Ca2Pt3O8 (calcium platinum oxide) [R-3m] by r²SCAN -> net magnetisation 0.00 μB per formula unit